DFT results

Formula	Symmetry	Theory	Energy of mixing from SrO and CaO in the Fm-3m structure [meV/atom]
SrCa3O4	Pm-3m	TPSS	43.33